When CsSrVO4 (P3) is calculated with PBE, the volume of the conventional unit cell (14 atoms) is 271.5 Å³. We ran MACE-MPA-0 (machine-learned potential) on HfZrTi2N4 (Cccm) and found that its cell volume (32 atoms) is 346.5 Å³.